HSE06 gives Na<sub>2</sub>CePa<sub>2</sub>Se<sub>6</sub> (space group C2/m) a computed bandgap E<sub>g</sub> for a single spin orientation of 3.09 eV. HSE06 gives TlRu<sub>2</sub>O<sub>8</sub> (space group C2/m) a computed bandgap E<sub>g</sub> for a single spin orientation of 2.62 eV. HSE06 predicts that Sr<sub>3</sub>Mn<sub>2</sub>CmO<sub>8</sub> (space group Amm2) has a computed bandgap E<sub>g</sub> for a single spin orientation of 4.10 eV. HSE06 gives Sr<sub>2</sub>AlZrO<sub>6</sub> (space group Fm-3m) a computed bandgap E<sub>g</sub> for a single spin orientation of 6.34 eV.